Calculated properties

MgS2Zn in P-4m2, biaxial ε∥ = +0.75%, (001) plane; HSE (remark: without LO-TO splitting); highest zone-center phonon frequency 348 cm⁻¹
As4BeCdSi2 in I-4, holes; r²SCAN with spin–orbit coupling; Seebeck coefficient at 900 K (doping 1e+18 per cm³) 672 μV/K; Seebeck coefficient at 900 K (doping 1e+19 per cm³) 476 μV/K; Seebeck coefficient at 900 K (doping 1e+20 per cm³) 290 μV/K; Seebeck coefficient at 900 K (doping 1e+21 per cm³) 143 μV/K